Computed values

With DFT (r2SCAN), we obtain for K<sub>4</sub>W<sub>2</sub>O<sub>6</sub>S<sub>2</sub>·3H<sub>2</sub>O in No. 15 a bulk modulus of 23 GPa.

With PET-MAD-S 1.6 (machine-learned potential), we obtain for YNiIn intermetallic in No. 189 a volume of 20.0 Å³ per atom.

Calculations on lithiotantite (Ta<sub>3</sub>LiO<sub>8</sub>) (at a temperature of 600 K) with DFT (r2SCAN) yield a lattice thermal conductivity (a) of 1.9 W/(m K), a lattice thermal conductivity (b) of 2.3 W/(m K) and a lattice thermal conductivity (c) of 1.9 W/(m K).

With DFT (r2SCAN), we obtain for Ca<sub>4</sub>InBi intermetallic in No. 123 a plasma frequency of 0.30 eV, a rms Fermi velocity of 1.88 ×10⁵ m/s, a lowest plasma frequency of 0.28 eV and a highest plasma frequency of 0.32 eV.

Calculations on the strontium iridium platinum germanide SrIrPtGe<sub>2</sub> in No. 129 with DFT (r2SCAN) (remark: metallic, and in good metals electrons carry most of the heat) yield a bulk over shear modulus of 2.28, a longitudinal sound speed of 4.25 km/s, a transverse sound speed of 2.23 km/s, a mean sound speed of 2.50 km/s, a Debye temperature of 278 K and a minimum lattice thermal conductivity of 0.68 W/(m K).

Calculations on the (410) facet of magnesium copper arsenide MgCuAs in No. 62 with DFT (r2SCAN) yield a surface ionization energy of 4.46 eV.

Calculations on the rubidium thallium mercury fluoride RbTlHg<sub>2</sub>F<sub>8</sub> in No. 10 with r²SCAN with spin–orbit coupling yield a valence spin splitting of 0.00 meV, a valence spin splitting coefficient α of 0.00 eV Å, a conduction spin splitting of 0.00 meV and a conduction spin splitting coefficient α of 0.00 eV Å.

With DFT (r2SCAN), we obtain for CdCu<sub>2</sub>SiSe<sub>2</sub>S<sub>2</sub> in No. 5 a distance to the next valence band of 0.01 eV.

With DFT (r2SCAN), we obtain for ScPtGa intermetallic in No. 189 a calculated band gap with spin-orbit coupling of 0.00 eV.

Calculations on Se<sub>Br</sub> in Ba<sub>2</sub>AsSe<sub>3</sub>Br in No. 62 with r²SCAN+rVV10 with HSE06 band edges (remark: further charges may be stable) yield a zero phonon line (electron capture at charge 0) of 2.11 eV, a relaxation energy (electron capture at charge 0) of 0.42 eV, a mean phonon energy (electron capture at charge 0) of 16 meV, a lower bound on the Huang Rhys factor (electron capture at charge 0) of 26.8, a classical barrier to nonradiative capture (electron capture at charge 0) of 1.72 eV and an emission peak if radiative (electron capture at charge 0) of 1.69 eV.

Calculations on K3Ac3US8 in R-3m, rhombohedral with hybrid DFT (HSE06) yield a calculated least direct gap of 2.91 eV.

With r²SCAN+rVV10, we obtain for C<sub>2</sub>H<sub>3</sub>O<sub>3</sub>PPb in No. 148 an elastic constant (C11) of 30.1 GPa, an elastic constant (C12) of 8.7 GPa, an elastic constant (C13) of 6.4 GPa, an elastic constant (C33) of 93.4 GPa, an elastic constant (C44) of 8.7 GPa and an elastic constant (C14) of -0.1 GPa.

Calculations on the cesium palladium rhodium sulfide Cs<sub>2</sub>Pd<sub>2</sub>RhS<sub>4</sub> in No. 69 with r²SCAN+rVV10 yield a field gradient Vzz (Cs) of -5.89 ×10²¹ V/m², a field gradient's asymmetry (Cs) of 0.10, a quadrupole coupling size (Cs) of 0.488 MHz, a highest NQR line (Cs) of 0.105 MHz, a field gradient Vzz (Rh) of -17.0 ×10²¹ V/m² and a field gradient's asymmetry (Rh) of 0.19.

With DFT (r2SCAN), we obtain for Hf3FeCo8 in R3m a mean Bader charge (Hf) of 1.48 e, a mean Bader charge (Fe) of 0.16 e and a mean Bader charge (Co) of -0.57 e.

With r²SCAN+rVV10, we obtain for the strontium platinum antimonide Sr<sub>6</sub>PtSb<sub>2</sub> in No. 189 a field gradient's asymmetry (Sb) of 0.00.

With DFT (r2SCAN), we obtain for Sr<sub>2</sub>PtAgIn<sub>4</sub> intermetallic in No. 38 a bulk modulus of 50 GPa.

With DFT (r2SCAN), we obtain for the strontium copper silver arsenide Sr<sub>2</sub>Cu<sub>3</sub>AgAs<sub>4</sub> in No. 115 a resistivity times mean free path along worst axis of 53.8 ×10⁻¹⁶ Ω m².

With r²SCAN+rVV10, we obtain for the gadolinium antimonide GdSb<sub>2</sub> in No. 64 a net moment of 0.00 μB per atom.

With r²SCAN with HSE06 band edges, we obtain for V<sub>Tm</sub> in pyrochlore Ti<sub>2</sub>Tm<sub>2</sub>O<sub>7</sub> (remark: further charges may be stable; 4f levels left out) a transition level above valence band (+3/+2) of 0.87 eV, a transition level below conduction band (+3/+2) of 3.54 eV, a transition level above valence band (+2/-3) of 0.96 eV and a transition level below conduction band (+2/-3) of 3.45 eV.

Calculations on SrCa(SO4)2 in P-1 with hybrid DFT (HSE06) yield an energy of formation of -2.29 eV per atom.

With DFT (r2SCAN), we obtain for Y<sub>6</sub>C<sub>2</sub>S in No. 12 an electrons outside the atoms per formula unit of 0.55.

Calculations on Ti<sub>3</sub>Rh<sub>2</sub>Cd<sub>3</sub> intermetallic in No. 123 with DFT (r2SCAN) yield a density of 8.23 g/cm³, an energy above competing phases of 29 meV/atom, a cohesive energy of 3.93 eV/atom and a states at Fermi level of 0.44 per eV per atom.

With DFT (r2SCAN), we obtain for the magnesium nitride Mg<sub>3</sub>N<sub>2</sub> in No. 167 (at a temperature of 300 K) a lattice thermal conductivity of 16 W/(m K), an isotopically pure lattice thermal conductivity of 17 W/(m K), a lattice thermal conductivity in 100 nm grains of 11 W/(m K), a lattice thermal diffusivity of 6.3 mm²/s, an isochoric heat capacity of 2.59 MJ/(m³ K) and a heat capacity weighted anharmonic linewidth percent of frequency of 1.0.

With DFT (r2SCAN), we obtain for the samarium copper oxide SmCuO<sub>2</sub> in No. 166 (at a temperature of 300 K) a lattice thermal conductivity of 12 W/(m K), an isotopically pure lattice thermal conductivity of 12 W/(m K), a lattice thermal conductivity in 100 nm grains of 5.8 W/(m K), a lattice thermal diffusivity of 5.6 mm²/s, an isochoric heat capacity of 2.08 MJ/(m³ K) and a heat capacity weighted anharmonic linewidth percent of frequency of 2.9.